Computed values

| Compound | Symmetry | Functional | Interband contribution to ε_2 at 0.5 eV | Interband contribution to ε_2 at 0.75 eV | Interband contribution to ε_2 at 1 eV | Interband contribution to ε_2 at 1.25 eV | Interband contribution to ε_2 at 1.5 eV | Interband contribution to ε_2 at 2 eV |
|---|---|---|---|---|---|---|---|---|
| Cu4AuZn4 | I4/mmm | r²SCAN | 58 | 24 | 11 | 6.6 | 3.7 | 4.5 |